Simulation summary

crystal & symmetry & case & method & remark & result \\
\hline
Ag5 Au5 Cu2 & #12 & - & r2SCAN & - & partial DOS of Cu 3d states at EF per eV and Cu atom 0.082; partial DOS of Ag 4d states at EF per eV and Ag atom 0.044; partial DOS of Au 5d states at EF per eV and Au atom 0.067 \\
B1 C1 Ni1 Y1 & #129 & - & PBEsol & - & mean atomic volume 11.8 Å^3/atom \\
Mn1 Se4 Ti1 V1 & #8 & spins parallel & WC & doubtful: the cell may not be fully relaxed & mean atomic volume 19.2 Å^3/atom \\
Ir1 Mn3 & #194 & - & r2SCAN & - & √⟨u²⟩ per Cartesian component for Mn at 298 K 0.077 angstrom; √⟨u²⟩ per Cartesian component for Ir at 298 K 0.070 angstrom \\
Sr8SbAs5 & I-4 & - & r²SCAN+rVV10 & - & Fermi-level density of states 0.83 per eV per atom \\
Hf3Zn7Al2 & R-3m & - & r2SCAN & - & Fermi-level density of states 0.35 per eV per atom \\
Ba3 H1 O8 P1 Si1 & #5 & - & r2SCAN & - & electron DOS effective mass 0.82 m0; effective density of states at the conduction band edge at 300 K 1.9e+19 cm⁻³; energy of the next conduction band above the lowest one 0.23 eV; effective mass of holes 3.9 m0; hole DOS effective mass 5.3 m0; effective density of states in the valence band at 300 K 3.1e+20 cm⁻³ \\
Al1 Ba3 Sb3 & #64 & - & r²SCAN + SOC & The undoped crystal's own electrons and holes change the coefficient by 10 μV/K or more up to 10¹⁸ per cm³ at 600 K and up to 10¹⁹ at 900 K, and the second set's often at heavier doping and lower temperature too. Those values hang on the gap, and on giving electrons and holes the same relaxation time. r2SCAN usually makes a gap too narrow. HSE06 gives these bands a gap of 0.80 eV & a-axis electrical conductivity per relaxation time σ/τ of the undoped material at 300 K 5.2e-06 ×10¹⁸ per Ω m s; a-axis electrical conductivity per relaxation time σ/τ of the undoped material at 600 K 0.0068 ×10¹⁸ per Ω m s; a-axis electrical conductivity per relaxation time σ/τ of the undoped material at 900 K 0.089 ×10¹⁸ per Ω m s; b-axis electrical conductivity per relaxation time σ/τ of the undoped material at 300 K 6.7e-06 ×10¹⁸ per Ω m s; b-axis electrical conductivity per relaxation time σ/τ of the undoped material at 600 K 0.010 ×10¹⁸ per Ω m s; b-axis electrical conductivity per relaxation time σ/τ of the undoped material at 900 K 0.15 ×10¹⁸ per Ω m s \\